Computed values

When trigonal Be$_{2}$UN$_{2}$ (P$\bar{3}$m1, trigonal) is calculated with DFT (r2SCAN) (remark: the magnetic order is undecided), the largest atomic moment is 1.58 μB, the magnetisation is 0.48 T, the size of the spin polarisation at Fermi level is 20 % and the lead of parallel spins over the best other order is 1 meV per magnetic atom. We ran DFT (r2SCAN) on hexagonal PaSe (P$\bar{6}$m2, hexagonal) and found that its largest atomic moment is 0.94 μB, its magnetisation is 0.00 T, its size of the spin polarisation at Fermi level is 0.0 % and its lead of parallel spins over the best other order is -40.7 meV per magnetic atom. When D023 MnPd3 (I4/mmm) is calculated with DFT (PBE), the largest atomic moment is 3.95 μB, the magnetisation is 0.00 T, the size of the spin polarisation at Fermi level is 0.0 % and the lead of parallel spins over the best other order is -55 meV per magnetic atom. When it is measured, the ordered moment is 4.1 μB (long-period Cu3Au-type superlattice, powder, for Mn, neutron diffraction). When orthorhombic samarium manganite is calculated with DFT (r2SCAN) (remark: 4f moments left out), the largest atomic moment is 3.24 μB, the magnetisation is 0.00 T and the lead of parallel spins over the best other order is -6 meV per magnetic atom. When tetragonal CuMnSeBr (P4/nmm, tetragonal) is calculated with DFT (PBE), the largest atomic moment is 3.55 μB, the magnetisation is 0.00 T and the lead of parallel spins over the best other order is -454.5 meV per magnetic atom. When cubic GdRu$_{4}$Sn$_{3}$ (Im$\bar{3}$m, cubic) is calculated with DFT (r2SCAN) (remark: the magnetic order is undecided), the largest atomic moment is 6.98 μB, the magnetisation is 0.60 T, the size of the spin polarisation at Fermi level is 0.0 % and the lead of parallel spins over the best other order is 2 meV per magnetic atom. When orthorhombic CdMn$_{2}$Te$_{4}$ (Imma, orthorhombic) is calculated with DFT (r2SCAN), the largest atomic moment is 4.21 μB, the magnetisation is 0.45 T, the size of the spin polarisation at Fermi level is 100 % and the lead of parallel spins over the best other order is 64 meV per magnetic atom. When rhombohedral V$_{4}$S$_{3}$Cl$_{2}$ (R3m, rhombohedral) is calculated with DFT (r2SCAN), the largest atomic moment is 2.32 μB and the magnetisation is 0.00 T. We ran r2SCAN+U on monoclinic Mn$_{2}$O(AsO$_{4}$) (C2/c, monoclinic) (remark: the magnetic order is undecided) and found that its largest atomic moment is 4.21 μB, its magnetisation is 0.12 T and its lead of parallel spins over the best other order is -16 meV per magnetic atom. We ran r2SCAN+U+rVV10 on orthorhombic TlVHBr$_{2}$ (Amm2, orthorhombic) and found that its largest atomic moment is 1.88 μB, its magnetisation is 0.00 T and its lead of parallel spins over the best other order is -202 meV per magnetic atom. We ran r2SCAN+U on monoclinic Co$_{2}$TaWO$_{8}$ (P2, monoclinic) and found that its largest atomic moment is 3.01 μB, its magnetisation is 0.00 T and its lead of parallel spins over the best other order is -13 meV per magnetic atom. We ran DFT (r2SCAN) on rhombohedral CsCrWN$_{4}$ (R$\bar{3}$m, rhombohedral) and found that its largest atomic moment is 0.82 μB, its magnetisation is 0.08 T, its size of the spin polarisation at Fermi level is 100 % and its lead of parallel spins over the best other order is 13 meV per magnetic atom. We ran DFT (r2SCAN) on orthorhombic MnCrVO$_{4}$ (Imma, orthorhombic) and found that its largest atomic moment is 3.92 μB, its magnetisation is 0.46 T and its lead of parallel spins over the best other order is -49 meV per magnetic atom. When tetragonal YTiGe (P4/nmm, tetragonal) is calculated with r2SCAN+rVV10, the largest atomic moment is 0.74 μB, the magnetisation is 0.09 T, the size of the spin polarisation at Fermi level is 34 % and the lead of parallel spins over the best other order is 39 meV per magnetic atom. We ran r2SCAN+rVV10 on orthorhombic Ba$_{2}$CuF$_{6}$ (Cmce, orthorhombic) and found that its largest atomic moment is 0.76 μB, its magnetisation is 0.09 T and its lead of parallel spins over the best other order is 0.0 meV per magnetic atom. When LaFeGe3 (I4mm) is calculated with DFT (r2SCAN), the largest atomic moment is 1.70 μB, the magnetisation is 0.14 T, the size of the spin polarisation at Fermi level is 7 % and the lead of parallel spins over the best other order is 49 meV per magnetic atom.